Q: What does DFT (PBEsol) give for Cs3ZnBr5 (cesium zinc bromide) (#140) (-3% (001) biaxial strain)?
A: The E(ε) − E(0) is 3.550 meV atom⁻¹ and the mean biaxial stress (tension positive) is -0.496 GPa.

Task: estimate the DFT (PBE) result for Li3IrO4 (lithium iridium oxide) (#2).
Answer: ΔHf -1.48 eV per atom

Q: What does HSE06 hybrid DFT give for BaCd(SO4)2 (#15)?
A: The ΔHf is -1.89 eV per atom.

Task: estimate the DD-RSH-CAM with spin-orbit coupling result for Tl2SeCl6 (#225).
Answer: calculated band gap Eg 3.76 eV

Task: estimate the r2SCAN meta-GGA result for Ca2Zr5O12 (P1).
Answer: mass density 5.04 g/cm³, formation energy ΔEcp relative to the most competing phases 39 meV atom⁻¹ and cohesive energy 7.14 eV per atom

Q: What does revPBE give for CaCuSe2 (calcium copper selenide) (#123) (remark: doubtful)?
A: The density of states within about 0.2 eV of the Fermi energy is 0.307 states/eV per atom.

Q: What does a learned potential, harmonic, on a structure that the potential relaxed and DFT didn't give for LiIrH3 (lithium iridium hydride) (#221) (element: H)?
A: The wavenumber of the lowest-lying q = 0 optical phonon computed with an ML potential (negative for an unstable mode) is 198 cm^-1, the MLIP highest zone-center phonon frequency without the non-analytical correction is 1847 cm^-1, the lowest phonon frequency at cell-doubling wavevectors from a machine-learning potential (negative if imaginary) is -283 cm^-1, the MLIP minimum phonon frequency ω_min (negative if imaginary, otherwise 0) is -283 cm^-1 and the maximum phonon frequency (machine-learning potential) is 2272 cm^-1.

Q: What does DFT (PBEsol) give for HgZnS2 (P3m1) (remark: without LO-TO splitting)?
A: The highest-frequency Γ mode without LO–TO splitting is 325 cm^-1.